compound & space group & system & theory & remark & result \\
\hline
CaAu$_6$Ga$_3$ & No. 1 & - & r2SCAN & - & ΔE$_f$ -0.32 eV/atom \\
Sc$_5$SiS$_4$ & No. 87 & - & r2SCAN & - & net magnetic moment μ 0.00 μB/atom \\
Hf$_6$SiBi$_2$ & No. 189 & - & r2SCAN & - & Bi 6p electron count per atom (filled states) 3.6; occupied Bi 6p band center relative to the Fermi level -4.23 eV \\
Sc$_3$AuIn$_2$Al$_3$ & No. 189 & - & r2SCAN & - & bulk resistivity at room temperature 43.3 micro-ohm cm \\
rhombohedral barium titanate & - & $\mathrm{Fe_{Ba}}$, at the defect's most favorable μ limit & r²SCAN with HSE06 band edges & further charges may be stable & E$_f$(q = +2, E$_F$ = E$_{VBM}$) -2.14 eV; E$_f$(q = +1, E$_F$ = E$_{VBM}$) -0.79 eV; E$_f$(q = 0, E$_F$ = E$_{VBM}$) 1.63 eV; E$_f$(q = -1, E$_F$ = E$_{VBM}$) 5.96 eV \\
Fe & Fm-3m & +1% uniaxial strain along [111] & WC & - & N(E) within ~0.2 eV of E$_F$ 1.620 states/eV per atom; average electron speed at the Fermi level 3.759 10⁵ m/s; spin polarisation in the vicinity of the Fermi level -9.29 % \\
LaY$_2$Ni$_9$ (0001) surface & No. 166 & half a plane of Ni termination above Y & r2SCAN & - & mean in-plane tensile surface stress 3.4 N/m \\
KAuO2 & Cmcm & (100) surface, 8.7 Å film & HSE06 & - & CBM depth below vacuum 1.81 eV \\
A15 trivanadium silicide & No. 223 & under uniaxial strain of +0.5% in the [110] direction & SCAN+rVV10 & - & N(E) within ~0.2 eV of E$_F$ 1.435 states/eV per atom \\
CoPt & No. 129 & - & r2SCAN & - & plasma energy ħω_p 6.96 eV; RMS Fermi velocity 5.45 ×10⁵ m/s; ρ$_{0λ}$ product 6.72 ×10⁻¹⁶ Ω m²; lowest Drude plasma frequency 5.36 eV; maximum plasma frequency 7.63 eV; resistivity–mean free path product along the best axis 5.33 ×10⁻¹⁶ Ω m² \\
Cu$_2$ZnGeTe$_3$S & No. 8 & $\mathrm{N_{S}}$, at the defect's most favorable μ limit & r²SCAN+rVV10 with HSE06 band edges & - & E$_f$(q = 0, E$_F$ = E$_{VBM}$) 2.21 eV; E$_f$(q = -1, E$_F$ = E$_{VBM}$) 2.26 eV \\
Ba4PtAg3 & Pmm2 & - & r2SCAN & - & shear modulus 12.7 GPa; modulus of elasticity 33.0 GPa; lateral contraction ratio ν 0.30; mass density 6.45 g/cm³; bulk modulus (K) 27.1 GPa; universal anisotropy factor A$_U$ 0.20 \\